Ti6CN5 (C2/m, No. 12)
functional: PBE
unit-cell volume (Z = 2): 232.2 Å³

MoRuGe2 (P21, No. 4)
functional: LDA
unit-cell volume: 115.3 Å³
number of formula units Z: 2

BNbO4 (F-43m, No. 216)
functional: r²SCAN
unit-cell volume: 438.5 Å³
number of formula units Z: 4

Na2Cu2MgSi2Se6 (C2, No. 5)
functional: r2SCAN+rVV10
unit-cell volume: 578.5 Å³
number of formula units Z: 2

SrNbNO2 (P4mm, No. 99)
functional: PBEsol
unit-cell volume (Z = 1): 67.93 Å³

YNi2P2 (Fddd, No. 70)
functional: HSE06
unit-cell volume: 588.2 Å³
number of atoms in the cell: 40

FeRhPtCu (P4mm, No. 99)
functional: r²SCAN
unit-cell volume: 214.1 Å³
number of formula units Z: 4

CuAu-ordered InGaP2
functional: PBE
unit-cell volume: 94.18 Å³
number of formula units Z: 1